Computed values

formula	symmetry	functional	result
tetragonal Sr2Ag5Ga3	P-4m2	r²SCAN	electric field gradient Vzz at Sr -1.58 ×10²¹ V/m²; asymmetry parameter of the electric field gradient at Sr 0.72; magnitude of e²qQ/h at the Sr site 11.6 MHz; Sr NQR frequency ν_NQR (highest line) 1.86 MHz
NiCuZn2	P4/mmm	r²SCAN	electric field gradient Vzz at Ni 0.61 ×10²¹ V/m²; asymmetry parameter of the electric field gradient at Ni 0.00; magnitude of e²qQ/h at the Ni site 2.38 MHz; Ni NQR frequency ν_NQR (highest line) 1.19 MHz; electric field gradient Vzz at Cu 3.33 ×10²¹ V/m²; asymmetry parameter of the electric field gradient at Cu 0.00
orthorhombic CuInZrSe2S	Cmcm	r²SCAN	electric field gradient Vzz at Se 7.54 ×10²¹ V/m²; asymmetry parameter of the electric field gradient at Se 0.37; electric field gradient Vzz at S -2.51 ×10²¹ V/m²; asymmetry parameter of the electric field gradient at S 0.90; magnitude of e²qQ/h at the S site 4.22 MHz; S NQR frequency ν_NQR (highest line) 2.38 MHz
rhombohedral Na3Y3PdO8	R-3m	r²SCAN	electric field gradient Vzz at Na -0.78 ×10²¹ V/m²; asymmetry parameter of the electric field gradient at Na 0.22; magnitude of e²qQ/h at the Na site 1.95 MHz; Na NQR frequency ν_NQR (highest line) 0.983 MHz; electric field gradient Vzz at Y 12.9 ×10²¹ V/m²; asymmetry parameter of the electric field gradient at Y 0.10